DFT results

ScHfGa2 (Amm2, No. 38) by DFT-r2SCAN => reflection dip wavelength λ_dip 460 nm, dip reflectance 34 %
La4Co3Al16 (P4/mmm, No. 123) by DFT-r2SCAN => reflection dip wavelength λ_dip 690 nm, dip reflectance 54 %
BaSrGa2Si2 (P-3m1) by DFT-r2SCAN => reflection dip wavelength λ_dip 670 nm, dip reflectance 33 %
La3Mg3PdAu2 (P-62m, No. 189) by DFT-r2SCAN => reflection dip wavelength λ_dip 400 nm, dip reflectance 41 %
ScMg5Ga6 (Immm) by DFT-r2SCAN => reflection dip wavelength λ_dip 410 nm, dip reflectance 65 %
Sc2Pd4Sn3 (P-3m1) by DFT-r2SCAN => reflection dip wavelength λ_dip 490 nm, dip reflectance 40 %
La4OsPtBr2 (P2/m, No. 10) by r2SCAN+rVV10 => reflection dip wavelength λ_dip 570 nm, dip reflectance 29 %
LaNi4As2 (R-3m, No. 166) by DFT-r2SCAN => reflection dip wavelength λ_dip 650 nm, dip reflectance 45 %
BaSr2CaPt (P4/mmm) by DFT-r2SCAN => reflection dip wavelength λ_dip 430 nm, dip reflectance 26 %
Sr2Sc2Si2O (I4/mmm, No. 139) by DFT-r2SCAN => reflection dip wavelength λ_dip 600 nm, dip reflectance 36 %
CdSnBi2 (I-42d, No. 122) by r2SCAN+rVV10 => reflection dip wavelength λ_dip 660 nm, dip reflectance 37 %
BaInBi4 (F-43m, No. 216) by r2SCAN+rVV10 => reflection dip wavelength λ_dip 620 nm, dip reflectance 60 %
BaCuSi2 (Pmmn, No. 59) by DFT-r2SCAN => reflection dip wavelength λ_dip 670 nm, dip reflectance 40 %
La3Mg3Pt2Cu (P-62m, No. 189) by DFT-r2SCAN => reflection dip wavelength λ_dip 400 nm, dip reflectance 38 %
Mn2Fe (I4/mmm, No. 139) by DFT-r2SCAN => reflection dip wavelength λ_dip 480 nm, dip reflectance 53 %
Sc2AuSn (I4/mmm, No. 139) by DFT-r2SCAN => reflection dip wavelength λ_dip 610 nm, dip reflectance 35 %